Computed values

Mn$_{4}$FeH$_{3}$ [C2/m, monoclinic] was studied in r2SCAN, where its magnetic moment equals 0.00 μB per formula unit.
Within r2SCAN, CeBiNSe2 [P4/nmm] is found to have a magnetic moment of 0.00 μB per formula unit.
RhVO$_{4}$ (rhodium orthovanadate) [P-1, triclinic] was studied in r2SCAN, where its net moment equals 0.00 μB/formula unit.
MoSbO$_{5}$ [P2$_{1}$/c, monoclinic] was studied in r²SCAN+rVV10 (remark: the magnetic order is undecided), where its total spin moment equals 0.9 μB/formula unit.